First-principles data

NiPt5Te12 in C2/m
functional: r2SCAN+rVV10
nearest-neighbour bond length d(Ni–Te): 2.60 angstrom
nearest-neighbour bond length d(Pt–Te): 2.67 angstrom

Ga4LaSr in P6/mmm
functional: r2SCAN
mean imaginary part of the interband dielectric function from 800 to 2500 nm: 21

AsTeSe(51-2) in C2/m, outermost layer As (out of AsTeSe), subsurface TeSe (out of AsTeSe) and AsTeSe, from the bulk band edges
functional: HSE06
VBM depth below vacuum: 4.7 eV

NbMg2N3 in C2/c
functional: r2SCAN
Mg a-axis RMS displacement at 298 K: 0.070 angstrom
RMS atomic displacement (Mg, b axis, 298 K): 0.074 angstrom
rms thermal displacement of Mg atoms parallel to c at 298 K: 0.072 angstrom
Nb a-axis RMS displacement at 298 K: 0.063 angstrom
RMS atomic displacement (Nb, b axis, 298 K): 0.056 angstrom
rms thermal displacement of Nb atoms parallel to c at 298 K: 0.054 angstrom